Computed values

AgCu$_{3}$V$_{4}$O$_{12}$ (Immm, No. 71)
functional: DFT (r2SCAN)
total magnetic moment: 0.02 μB/formula unit

AgBTe$_{2}$ (I-42d, No. 122)
functional: r²SCAN+rVV10
total magnetic moment: 0.00 μB/formula unit

Ni2MoO5 (Cc)
functional: r²SCAN+U
total magnetic moment: 0.00 μB/formula unit

Sr$_{2}$FeIrO$_{6}$ (C2/m, No. 12)
functional: DFT (r2SCAN)
remark: the magnetic order is undecided
total magnetic moment: 5.0 μB/formula unit

NbPt3 (Pmmn)
functional: DFT (r2SCAN)
total magnetic moment: 0.00 μB/formula unit

RbEuS$_{2}$ (R-3m, No. 166)
functional: TM
total magnetic moment: 6.00 μB/formula unit

potassium hexafluoronickelate(IV) (K$_{2}$NiF$_{6}$) (Fm-3m, No. 225)
functional: hybrid DFT (HSE06)
total magnetic moment: 0.00 μB/formula unit

BaBe(OH)4 (I41/a)
functional: r²SCAN+rVV10
total magnetic moment: 0.00 μB/formula unit